Computed values

* TlSiH₂Cl [No. 11]: r2SCAN+rVV10 total magnetic moment per formula unit 0.00 μB
* LaThN₂Br [No. 156]: r²SCAN total magnetic moment per formula unit 0.00 μB
* Cs2CaCl4 [I4/mmm]: r²SCAN total magnetic moment per formula unit 0.00 μB
* Er5Bi2 [Cmcm]: r2SCAN+rVV10 (remark: 4f moments left out; the magnetic order is undecided) total magnetic moment per formula unit 0.19 μB